{"compound": "Ba5Si2N6", "space_group": "P212121", "system": "C at the N position (C_N), site 4a at 0.06 0.82 0.39", "method": "r²SCAN with HSE06 band edges", "ZPL energy for hole capture by the -1 charge state [eV]": 1.54, "lattice reorganization energy λ (h⁺ capture, initial q = -1) [eV]": 0.42, "average phonon energy for hole capture in charge state -1 [meV]": 55, "S (Huang–Rhys, lower bound) for h⁺ capture at q = -1": 7.6, "classical hole capture barrier (q = -1) [eV]": 0.75, "peak photon energy emitted if hole capture by the -1 charge state is radiative [eV]": 1.12}
{"compound": "double perovskite Ba2ScSbO6", "system": "Sc-site vacancy (V_Sc)", "method": "r²SCAN with HSE06 band edges", "remark": "further charges may be stable", "ZPL energy for electron capture by the +1 charge state [eV]": 4.09, "structural relaxation energy after a defect of charge +1 captures an electron [eV]": 1.25, "mean phonon energy of the q → q − 1 electron-capture transition with q = +1 [meV]": 90, "classical activation energy for non-radiative electron capture by a centre of charge +1 [eV]": 1.61, "Eem (radiative e⁻ capture, initial charge +1) [eV]": 2.84, "luminescence band width at 300 K for capture of an electron by the defect with charge +1 [eV]": 0.82}
{"compound": "α-V2O5", "space_group": "Pmmn", "system": "interstitial Li", "method": "r²SCAN+rVV10 with HSE06 band edges", "remark": "further charges may be stable", "ZPL energy for hole capture by the 0 charge state [eV]": 2.83, "lattice reorganization energy λ (h⁺ capture, initial q = 0) [eV]": 0.39, "average phonon energy for hole capture in charge state 0 [meV]": 80, "S (Huang–Rhys, lower bound) for h⁺ capture at q = 0": 4.8, "classical hole capture barrier (q = 0) [eV]": 3.87, "peak photon energy emitted if hole capture by the 0 charge state is radiative [eV]": 2.45}
{"compound": "Cd5TeS4", "space_group": "I-4m2", "system": "S on the Cd site (S_Cd), site 4e at 0 0 0.19", "method": "r²SCAN+rVV10 with HSE06 band edges", "ZPL energy for hole capture by the -2 charge state [eV]": 1.13, "lattice reorganization energy λ (h⁺ capture, initial q = -2) [eV]": 0.25, "average phonon energy for hole capture in charge state -2 [meV]": 21, "S (Huang–Rhys, lower bound) for h⁺ capture at q = -2": 11.6, "classical hole capture barrier (q = -2) [eV]": 0.80, "peak photon energy emitted if hole capture by the -2 charge state is radiative [eV]": 0.89}
{"compound": "zinc blende AlP", "system": "P on the Al site (P_Al)", "method": "DD-RSH-CAM", "ZPL energy for hole capture by the +1 charge state [eV]": 1.39, "lattice reorganization energy λ (h⁺ capture, initial q = +1) [eV]": 0.33, "average phonon energy for hole capture in charge state +1 [meV]": 43, "S (Huang–Rhys, lower bound) for h⁺ capture at q = +1": 7.8, "classical hole capture barrier (q = +1) [eV]": 0.84, "peak photon energy emitted if hole capture by the +1 charge state is radiative [eV]": 1.06}
{"compound": "HgZnSe2", "space_group": "Pna21", "system": "Hg vacancy", "method": "r²SCAN+rVV10 with HSE06 band edges", "remark": "further charges may be stable", "ZPL energy for electron capture by the -1 charge state [eV]": 0.64, "structural relaxation energy after a defect of charge -1 captures an electron [eV]": 0.11, "Eem (radiative e⁻ capture, initial charge -1) [eV]": 0.53, "luminescence band width at 300 K for capture of an electron by the defect with charge -1 [eV]": 0.17}
{"compound": "LiTa3O8", "space_group": "C2/c", "system": "Mn at the Li position (Mn_Li)", "method": "r²SCAN with HSE06 band edges", "remark": "further charges may be stable", "ZPL energy for electron capture by the +2 charge state [eV]": 2.56, "structural relaxation energy after a defect of charge +2 captures an electron [eV]": 1.13, "mean phonon energy of the q → q − 1 electron-capture transition with q = +2 [meV]": 70, "lower limit of the Huang-Rhys parameter for electron capture at q = +2": 16.3, "classical activation energy for non-radiative electron capture by a centre of charge +2 [eV]": 0.45, "Eem (radiative e⁻ capture, initial charge +2) [eV]": 1.43}
{"compound": "monoclinic Dy2O3", "space_group": "C2/m", "system": "Ca on Dy's site, site 4i at 0.47 0 0.19", "method": "r²SCAN with HSE06 band edges", "ZPL energy for electron capture by the 0 charge state [eV]": 4.52, "structural relaxation energy after a defect of charge 0 captures an electron [eV]": 0.94, "mean phonon energy of the q → q − 1 electron-capture transition with q = 0 [meV]": 51, "lower limit of the Huang-Rhys parameter for electron capture at q = 0": 18.5, "classical activation energy for non-radiative electron capture by a centre of charge 0 [eV]": 3.39, "Eem (radiative e⁻ capture, initial charge 0) [eV]": 3.58}